Simulation summary

## PdSe in P42/mbc, (100) surface
r2SCAN results
remark: on (100), next to Pd
E$_{ads}$(dissociated CH$_4$, adjacent fragments, r2SCAN): 0.91 eV

## ScTaC$_2$ in R$\bar{3}$m, #166, (10$\bar{1}$4) facet
r2SCAN results
remark: on (10−14), C next to Sc, H to C
E$_{ads}$(dissociated CH$_4$, adjacent fragments, r2SCAN): 1.01 eV